Simulation summary

Cs₂HgF₄ (space group I4/mmm) | r2SCAN+SOC | valence spin splitting: 0.00 meV | valence spin splitting coefficient α: 0.00 eV Å | conduction spin splitting: 0.00 meV | conduction spin splitting coefficient α: 0.00 eV Å
NaVMoO₆ (space group Cm) | r2SCAN+SOC | valence spin splitting: 0.00 meV | conduction spin splitting: 65 meV
C₈H₁₂FNO₄S (space group P1̄) | r2SCAN+SOC | valence spin splitting: 0.00 meV | valence spin splitting coefficient α: 0.00 eV Å | conduction spin splitting: 0.00 meV | conduction spin splitting coefficient α: 0.00 eV Å
Li₆NICl₂ (space group C2/m) | r2SCAN+SOC | valence spin splitting: 0.00 meV | valence spin splitting coefficient α: 0.00 eV Å | conduction spin splitting: 0.00 meV | conduction spin splitting coefficient α: 0.00 eV Å
Rb₂KOBr (space group P4/mmm) | r2SCAN+SOC | valence spin splitting: 0.00 meV | valence spin splitting coefficient α: 0.00 eV Å | conduction spin splitting: 0.00 meV | conduction spin splitting coefficient α: 0.00 eV Å
KCaAs (space group P4/nmm) | r2SCAN+SOC | valence spin splitting: 0.00 meV | valence spin splitting coefficient α: 0.00 eV Å | conduction spin splitting: 0.00 meV | conduction spin splitting coefficient α: 0.00 eV Å
CsBaZnBr5 (space group C2/c) | r2SCAN+SOC | valence spin splitting: 0.00 meV | valence spin splitting coefficient α: 0.00 eV Å | conduction spin splitting: 0.00 meV | conduction spin splitting coefficient α: 0.00 eV Å
C₆H₄BrHgNO₂ (space group C2/c) | r2SCAN+SOC | valence spin splitting: 0.00 meV | valence spin splitting coefficient α: 0.00 eV Å | conduction spin splitting: 0.00 meV | conduction spin splitting coefficient α: 0.00 eV Å
Cs₃Hg₂CdCl₉ (space group P3̄m1) | r2SCAN+SOC | valence spin splitting: 0.00 meV | valence spin splitting coefficient α: 0.00 eV Å | conduction spin splitting: 0.00 meV | conduction spin splitting coefficient α: 0.00 eV Å
Pb2ScInBr8 (space group P2/m) | r2SCAN+SOC | valence spin splitting: 0.00 meV | valence spin splitting coefficient α: 0.00 eV Å | conduction spin splitting: 0.00 meV | conduction spin splitting coefficient α: 0.00 eV Å
C₁₇H₁₆N₂O₄S (space group P1̄) | r2SCAN+SOC | valence spin splitting: 0.00 meV | valence spin splitting coefficient α: 0.00 eV Å | conduction spin splitting: 0.00 meV | conduction spin splitting coefficient α: 0.00 eV Å
TlInCr₂O₈ (space group C2/m) | r2SCAN+SOC | valence spin splitting: 0.00 meV | valence spin splitting coefficient α: 0.00 eV Å | conduction spin splitting: 0.00 meV | conduction spin splitting coefficient α: 0.00 eV Å
AgCuIn₂Te₂Se₂ (space group C2) | r2SCAN+SOC | valence spin splitting: 0.00 meV | valence spin splitting coefficient α: 0.52 eV Å | conduction spin splitting: 0.00 meV | conduction spin splitting coefficient α: 0.54 eV Å
cadmium sulfite (space group R3̄) | r2SCAN+SOC | valence spin splitting: 0.00 meV | valence spin splitting coefficient α: 0.00 eV Å | conduction spin splitting: 0.00 meV | conduction spin splitting coefficient α: 0.00 eV Å
C₁₂H₁₄FeN₂O₂S₂ (space group P1̄) | r2SCAN+SOC | valence spin splitting: 0.00 meV | valence spin splitting coefficient α: 0.00 eV Å | conduction spin splitting: 0.00 meV | conduction spin splitting coefficient α: 0.00 eV Å
C13H13NO5 (space group Pc) | r2SCAN+SOC | valence spin splitting: 0.00 meV | conduction spin splitting: 0.00 meV
K₂Cd₃Ge₂S₈ (space group C2) | r2SCAN+SOC | valence spin splitting: 0.00 meV | valence spin splitting coefficient α: 0.07 eV Å | conduction spin splitting: 0.00 meV
Li4Ba2SrP4 (space group Immm) | r2SCAN+SOC | valence spin splitting: 0.00 meV | valence spin splitting coefficient α: 0.00 eV Å | conduction spin splitting: 0.00 meV | conduction spin splitting coefficient α: 0.00 eV Å
C₁₄H₈N₂O₄ (space group Pc) | r2SCAN+SOC | valence spin splitting: 0.00 meV | conduction spin splitting: 0.00 meV
BaCaGeSe₄ (space group P2₁/m) | r2SCAN+SOC | valence spin splitting: 0.00 meV | valence spin splitting coefficient α: 0.00 eV Å | conduction spin splitting: 0.00 meV | conduction spin splitting coefficient α: 0.00 eV Å
CsTlTiF₆ (space group P312) | r2SCAN+SOC | valence spin splitting: 9 meV | conduction spin splitting: 9 meV
C14H17FO4 (space group P-1) | r2SCAN+SOC | valence spin splitting: 0.00 meV | valence spin splitting coefficient α: 0.00 eV Å | conduction spin splitting: 0.00 meV | conduction spin splitting coefficient α: 0.00 eV Å
cesium cadmium nitrite (space group R3) | r2SCAN+SOC | valence spin splitting: 4 meV | valence spin splitting coefficient α: 0.14 eV Å | conduction spin splitting: 3 meV
TlUO₂(HSeO₃)(SeO₃) (space group P2₁/c) | r2SCAN+SOC | valence spin splitting: 0.00 meV | valence spin splitting coefficient α: 0.00 eV Å | conduction spin splitting: 0.00 meV | conduction spin splitting coefficient α: 0.00 eV Å